DFT results

optB86b-vdW gives Ge5Sb2Te5 (space group Cm) a unit-cell volume of 672.7 Å³ and a number of formula units Z of 2. LAK predicts that B2 FeCo (space group Pm-3m) has a cell volume (2 atoms) of 24.15 Å³ and a volume per atom of 12.08 Å³. PBEsol gives SrYFe2O5 (space group P4/mmm) a cell volume V (Z = 1) of 102.7 Å³ and a volume per atom of 11.41 Å³. PBE gives B1 InN a conventional cell volume (8 atoms) of 104.4 Å³.